r2SCAN predicts that YIrGa₅ (P4/mmm) has a unit cell volume of 126.8 Å³ and a number of atoms in the cell of 7.
r2SCAN gives LiEuSiO4 (P21/c) a unit cell volume of 346.6 Å³ and a number of formula units Z of 4.
HSE06 predicts that La₂NiPtO₆ (P2₁/c) has a cell volume (Z = 2) of 247.8 Å³.
r2SCAN predicts that BaMg2Si2 (I4/mmm) has a volume of the conventional unit cell of 238.6 Å³, a number of formula units Z of 2 and a volume per atom of 23.86 Å³.
SevenNet-0 (machine-learned potential) predicts that In₃Ag₅O₄ (C2/m) has a unit cell volume (24 atoms) of 469.8 Å³.
PBEsol predicts that Y₃NiSb₃ (P4/nmm) has a cell volume (14 atoms) of 351.7 Å³.
rigid-ion Morse (force field) gives SrCaZrTiO6 (I-4) a cell volume V of 253.4 Å³ and a number of formula units Z of 2.
r2SCAN gives Ag20Bi3RuF32 (I-4) a unit cell volume of 1548 Å³ and a number of atoms in the cell of 112.
TPSS predicts that MoIrCoNi (Pmmm) has a unit-cell volume (4 atoms) of 50.34 Å³.
r²SCAN+rVV10 predicts that Ag2S3 (Fdd2) has a unit-cell volume (Z = 8) of 895.2 Å³.
PET-OMAD-S (machine-learned potential) predicts that rhodium aluminide (RhAl) (P4₂/mmc) has a cell volume V (Z = 4) of 111.1 Å³.
MACE-MPA-0+D3(BJ) (machine-learned potential) gives C4H9NO4S (Pc) a unit cell volume of 369.8 Å³, a number of formula units Z of 2 and a volume per atom of 9.731 Å³.
r²SCAN+U predicts that zinc molybdate (ZnMoO₄) (I-4) has a cell volume (Z = 2) of 300.8 Å³.
PBE gives Sb₂FeGaO₆ (R3) (remark: not the ground state) a cell volume V (hexagonal axes, Z = 3) of 404.7 Å³.
SevenNet-l3i5 (machine-learned potential) gives KGdRu2O6 (P4/mmm) a volume of the conventional unit cell of 123.7 Å³, a number of formula units Z of 1 and a volume per atom of 12.37 Å³.
r2SCAN gives Ca₂In₅Bi (Pbam) a volume of the unit cell of 428.5 Å³ and a number of atoms in the cell of 16.
r2SCAN predicts that Fe₃ZnC (R-3m) has a unit cell volume (hexagonal axes, 15 atoms) of 169.9 Å³.
LDA gives ZrHfN₂ (Pmmn) a unit cell volume (8 atoms) of 90.53 Å³ and a volume per atom of 11.32 Å³.
r2SCAN gives YCu₄Hg (F-43m) a volume of the conventional unit cell of 365.5 Å³ and a number of atoms in the cell of 24.
LDA gives ZnIn3Se3S (Pm-3m) a unit-cell volume of 174.0 Å³ and a number of atoms in the cell of 8.
r2SCAN gives Rb₂AcOsO₆ (Fm-3m) a unit cell volume of 660.3 Å³ and a number of formula units Z of 4.
PBEsol gives Cs₂SeI₆ (Fm-3m) a cell volume V of 1467 Å³ and a number of formula units Z of 4.
r²SCAN+D4 gives Li₂Ti₃(N₃)N₄ (R-3m) a volume of the unit cell (hexagonal axes) of 343.4 Å³ and a number of formula units Z of 3.
BEEF-vdW predicts that ZrIrSn (P-62c) has a unit cell volume of 352.4 Å³ and a number of formula units Z of 6.
r²SCAN0 gives cadmium orthosilicate (Cd₂SiO₄) (R-3) a volume of the conventional unit cell (hexagonal axes, Z = 18) of 1890 Å³ and a volume per atom of 15.00 Å³.
r2SCAN predicts that Sc₃₅GeN₃₁ (P4mm) has a volume of the conventional unit cell of 817.4 Å³ and a number of formula units Z of 1.
rSCAN gives Ba₂WGaO₆ (Fm-3m) a unit cell volume (Z = 4) of 514.9 Å³.
HSE06 predicts that Bi₂C₃N₆ (R-3c) has a volume of the unit cell (hexagonal axes) of 1193 Å³ and a number of atoms in the cell of 66.
PBEsol predicts that HgZn₄S₂Te₃ (Cm) has a volume of the conventional unit cell of 506.9 Å³, a number of formula units Z of 2 and a volume per atom of 25.35 Å³.
r²SCAN+rVV10 gives K₄CuAlTe₄ (I222) a conventional cell volume (Z = 2) of 686.4 Å³.
PBE predicts that Co₆ZrSiGe₅ (P-6m2) has a cell volume of 171.6 Å³ and a number of atoms in the cell of 13.
PBEsol predicts that InGa2AlO6 (Cm) has a unit cell volume of 224.3 Å³ and a number of formula units Z of 2.